With LDA, we obtain for a Ga-on-Si substitution (site 6 of 9) in monoclinic Ge5Si9C2 (Cm) (site fraction 1/27) (remark: doubtful: it includes the strain energy of another functional's geometry) a substitutional energy of 0.55 eV.
Calculations on monoclinic Zn3PI2Br (Pm) with r2SCAN+rVV10 yield a computed minimum vertical gap between the valence and conduction bands of 2.18 eV and a computed Eg^SOC of 2.10 eV.
Calculations on the cubic SrN2O6(100)/cubic SrTiO3(100) interface with r2SCAN+rVV10 yield an ideal work of separation (W_sep) of 0.610 J/m^2, a shortest interatomic distance across the interface of 2.11 Å and an interfacial dipole energy of 1.14 eV.
With r2SCAN, we obtain for tetragonal VNi2Pt (I-4m2) a density of states at the Fermi level of 0.71 per eV per atom.
Calculations on a (110)-oriented surface of tetragonal SrHN (I4mm) (15.9 Å slab) with PBEsol yield a surface ionisation energy of 2.40 eV.
With HSE06, we obtain for the (001) surface of K2Fe(SO4)2·6H2O (P21/c) (ending in H (out of OH2) over H, OH (out of OH2), 2 O, H, K, SO2H, O, H, FeO2, H, O, SO2H, K, H, 2 O, OH2, H, H, OH2 and 2 O, from the bulk band edges) a surface electron affinity χ of 1.10 eV.
With r2SCAN+rVV10 with HSE06 band edges, we obtain for the monoclinic TaAs2(20-1)/monoclinic Ta2O5(110) contact (remark: this method failed a lab check: a barrier's change between two metals on one substrate) an n-type Schottky barrier height of 1.91 eV and a p-type Schottky barrier height of 2.78 eV.
With r2SCAN+D3(BJ), we obtain for a sheet of TaTe2 (P-6m2) (4 layers) (remark: doubtful) a cleavage energy of 0.45 J/m^2.
With r2SCAN, we obtain for orthorhombic Ir2SnGe (Pmmn) a bulk modulus of 185 GPa.
With HSEsol, we obtain for monoclinic In2HfS3 (P21/m) a net magnetization of 0.00 μB per atom.
Calculations on triclinic Sr3MoO6 (P1) with r2SCAN yield a computed minimum vertical gap between the valence and conduction bands of 2.66 eV.
With r2SCAN, we obtain for Ti5WRh4 (P4/mmm) a titanium 3d occupation number per atom of 2.8, a mean energy of the filled titanium 3d states measured from the Fermi level of -2.56 eV, a tungsten 5d occupation number per atom of 5.2, a mean energy of the filled tungsten 5d states measured from the Fermi level of -2.03 eV, a rhodium 4d occupation number per atom of 8.3 and a mean energy of the filled rhodium 4d states measured from the Fermi level of -3.56 eV.
Calculations on tetragonal Ca2Ag3GaGe4 (P-4m2) with r2SCAN yield a density of states at the Fermi level of 0.25 per eV per atom.
Calculations on triclinic CsH3P2O6 (P-1) (evaluated at temperature T = 300 K) with r2SCAN yield a 50% thermal conductivity accumulation frequency at 100 nm grain size of 39 cm⁻¹ and a 90% thermal conductivity accumulation frequency at 100 nm grain size of 408 cm⁻¹.
With r2SCAN+U, we obtain for triclinic SrZnCr(PO4)2 (P-1) an effective mass of electrons of 0.81 m_e.
Calculations on InGa3Sb4 (P-4m2) with OFR2 (remark: doubtful: the gap is so narrow that the bands may be crossed or inverted) yield a computed band gap of 0.13 eV. As measured, Ga0.75In0.25Sb (alloy, F-43m) has a band gap of 0.5 eV (polycrystal, 300 K, electrical and optical).